Calculated properties

We ran GGA-PBEsol on a neutral Ni antisite on the Co site in ZnNiCoZr (F-43m) (32-atom cell) and found that its mean outward shift of the defect site's first shell of neighbours is 0.005 Å and its largest shift of a host atom is 0.009 Å.
We ran GGA-PBEsol on SnZnS3 (R-3) and found that its density is 4.383 g/cm³, its mean distance to the nearest neighbour is 2.320 Å, its lattice constant a is 6.346 Å, its lattice constant c is 18.27 Å and its mean distance from the S site to its 4 nearest neighbours is 2.718 Å.
We ran r²SCAN on a defect pair of Sc at the Zr position and La at the Zr position in monoclinic zirconium(IV) oxide and found that its lowest energy found relative to the nearest pair (charge -2, 4.56 Å apart) is 0.01 eV.
When Li2Ta3N5 (C2/m) is calculated with r²SCAN, the plasma frequency is 3.65 eV, the rms Fermi velocity is 5.86 ×10⁵ m/s, the resistivity times mean free path is 23.3 ×10⁻¹⁶ Ω m², the lowest plasma frequency is 2.55 eV, the highest plasma frequency is 4.95 eV and the resistivity times mean free path along best axis is 14.6 ×10⁻¹⁶ Ω m².
When bertrandite (Be4Si2O9H2) is calculated with r²SCANh, the elastic constant C33 is 244 GPa, the elastic constant C44 is 97.6 GPa and the elastic constant C66 is 66.0 GPa.
We ran r²SCAN on Ta2CaCs2O7 (I4/mmm) and found that its energy of formation is -2.92 eV per atom.
We ran PBEsol+DMFT on Pd5Mn2Sb (I4/mmm) and found that its largest lasting moment of a d shell in the paramagnet is 3.980 μB and its largest instantaneous moment of a d shell is 4.066 μB.
We ran derived from AMSET without the carriers' screening of phonons (r²SCAN's bands fitted to HSE06's, with spin-orbit coupling), and from the phonons' Boltzmann equation (r²SCAN) on orthorhombic beryllium silicon nitride and found that its peak figure of merit with holes at 600 K for the lattice scaled from 300 K is 0.0087.
When tantalum(IV) telluride (C2/m) is calculated with r²SCAN+rVV10, the computed layer band gap is 0.23 eV, the computed layer least direct gap is 0.49 eV and the computed layer band gap with spin-orbit coupling is 0.19 eV.
When PdRhMg4 (F-43m) is calculated with phonons alone in r²SCAN, at 300 K, the mean free path of electrons at 300 K in r2SCAN, with any correction for spin-orbit coupling is 20.8 nm and the phonon-limited resistivity at 300 K in r2SCAN, with any correction for spin-orbit coupling is 15.83 μΩ cm.
When FeV5 (Cmmm) is calculated with r²SCAN, the width of hyperbolic range is 0.00 eV and the mean interband ε2 from 800 to 2500 nm is 48.
We ran MS1 on ordered Ta0.5Nb0.5W0.5Mo0.5 (F-43m) and found that its energy of formation is -0.12 eV per atom.
When Ag2Pd5Te (I4mm) (-1.2% uniaxial strain along [001]) is calculated with SevenNet-0 (machine-learned potential), the volume is 17.0 Å³ per atom.
We ran r²SCAN on InFe4Hf (F-43m) and found that its absorption of a small sphere in water (400 to 700 nm) is 15 μm²/μm³ and its absorption of a small sphere in water (700 to 1350 nm) is 5.3 μm²/μm³.
We ran r²SCAN on Cu at the Ag position in AgTi4C3 (P63/mmc) (25% Cu) and found that its lattice constant a is 3.070 Å, its lattice constant c is 23.59 Å, its mean distance from the doped site to its 12 nearest neighbours is 2.883 Å and its change in volume per atom is -1.349 %.
We ran HSE on Co4MoHf (F-43m) and found that its lowest optical phonon at the zone centre (negative if imaginary) is -133.0 cm⁻¹.
We ran r²SCAN on a neutral Ga antisite on the As site (site 4 of 4) in ordered Ga0.75Al0.25As (P21) (64-atom cell, from the pure elements) and found that its defect formation energy is 1.55 eV.
When Ni4Mg2La3 (C2/m) is calculated with r²SCAN, the absorption of a small sphere in water (400 to 700 nm) is 16 μm²/μm³ and the absorption of a small sphere in water (700 to 1350 nm) is 4.7 μm²/μm³.
We ran HSE on AuAgLi8Br6 (Immm) and found that its energy of formation is -1.24 eV per atom.
We ran r²SCAN+rVV10 on Ba3Ag2Zn2P4 (P-3m1) and found that its rms displacement along one axis at 298 K (Ba) is 0.093 Å, its rms displacement along one axis at 298 K (Ag) is 0.097 Å, its rms displacement along one axis at 298 K (Zn) is 0.114 Å and its rms displacement along one axis at 298 K (P) is 0.095 Å.
When Ni4TaMg (F-43m) is calculated with r²SCAN, the volume is 12.5 Å³ per atom.
When LiAgSe (Pmn21) is calculated with r²SCAN, the mean Bader charge (Li) is 0.88 e, the mean Bader charge (Ag) is 0.28 e and the mean Bader charge (Se) is -1.16 e.
When Pd15Zn4Bi (P4/mmm) is calculated with r²SCAN, the mean Bader basin volume (Pd) is 15.9 Å³, the mean Bader basin volume (Zn) is 11.3 Å³ and the mean Bader basin volume (Bi) is 18.2 Å³.
When CuCa2NSe (P4/mmm) is calculated with HSE, the electronic permittivity is 6.49, the refractive index is 2.55, the birefringence is 0.067, the reflectance below the gap is 0.190 and the electronic polarisability is 14.1 Å³ per formula unit.